Computed values

compound	symmetry	system	method	remark	result
K2LiBO3	#5	-	r²SCAN	-	nearest neighbours (B–O) 1.37 Å; nearest neighbours (Li–O) 1.91 Å; nearest neighbours (K–O) 2.59 Å
LaFe5	#191	-	r²SCAN	metallic, and in good metals electrons carry most of the heat	bulk over shear modulus 2.13; longitudinal sound speed 4.77 km/s; transverse sound speed 2.57 km/s; mean sound speed 2.87 km/s; Debye temperature 339 K; minimum lattice thermal conductivity 0.87 W/(m K)
film of RbSmSe2 (0001) [R-3m] on MoSe2 (0001) [P6_3/mmc]	-	-	r2SCAN+rVV10	-	work of separation 0.228 J/m²; shortest distance across 3.42 Å; interface dipole -2.08 eV
C7H7ClO2S	P21/c	-	r2SCAN+rVV10	-	quadrupole coupling size (Cl) 68.8 MHz; highest NQR line (Cl) 34.4 MHz
Mn2Pt9Ag	#123	-	r²SCAN	-	states at Fermi level with spin-orbit coupling 0.85 per eV per atom
low quartz (SiO2)	-	substitutional Hf on the Si site next to substitutional B on the Si site (Hf_Si–B_Si)	r²SCAN	-	transition level above valence band (0/-1) 1.32 eV
La2Ag5Zn3	#72	-	r²SCAN	-	electrons per atom (filled shells, Zn 3d) 10; band centre from the Fermi level (filled shells, Zn 3d) -7.50 eV
Nd2Ni2S	#166	-	r²SCAN	4f moments left out; the magnetic order is undecided	largest atomic moment 0.43 μB; magnetisation 0.00 T; size of the spin polarisation at Fermi level 0.00 %; lead of parallel spins over the best other order -1 meV per magnetic atom
(113)-oriented Zr3Ta8C7 surface	#12	-	r²SCAN	-	surface energy 2.20 J/m2
Cs3K3SrI8	R-3m	-	r2SCAN+rVV10	-	energy above hull 33 meV/atom; cohesive energy 3.01 eV/atom; density 3.47 g/cm³; formation energy with spin-orbit coupling -1.747 eV/atom
Ba3La3MgTe8	R-3m	-	r2SCAN+rVV10	-	absorption of a small sphere in water (400 to 700 nm) 3.4 μm²/μm³; absorption of a small sphere in water (700 to 1350 nm) 1.7 μm²/μm³
VCr2B4	#71	-	r²SCAN	-	shear modulus 222 GPa; Young's modulus 501 GPa; Poisson ratio 0.13; density 5.76 g/cm³; hydrostatic bulk modulus 219 GPa; universal anisotropy index 0.22
YSc3In2N6	P3m1	neutral Sc-on-In antisite (site 1 of 2), 48-atom cell	DSH	-	calculated widest gap near the Fermi level 1.800 eV; calculated gap between filled and empty levels 1.800 eV
Mo3Co2PtAl2	Pm	neutral Mo-on-Pt antisite, 32-atom cell	r²SCAN	doubtful: the cells may be in different spin or electronic states, so their differences needn't come from the stated change	density of states within about 0.4 eV of the Fermi level 0.695 states/eV per atom; net spin moment of the cell 14.52 μB
AgCd2GaS4	#121	Cd-site vacancy (V_Cd), in the growth environment that most promotes this defect	r2SCAN with HSE06 band edges	further charges may be stable	formation energy with Fermi level at valence band top (charge +4) 2.48 eV; formation energy with Fermi level at valence band top (charge +3) 1.84 eV; formation energy with Fermi level at valence band top (charge +2) 1.60 eV; formation energy with Fermi level at valence band top (charge +1) 2.38 eV; formation energy with Fermi level at valence band top (charge 0) 2.35 eV; formation energy with Fermi level at valence band top (charge -1) 2.76 eV
La2YAs3	#164	-	r2SCAN+rVV10	-	plasma frequency 0.79 eV; rms Fermi velocity 3.66 ×10⁵ m/s; resistivity times mean free path 307 ×10⁻¹⁶ Ω m²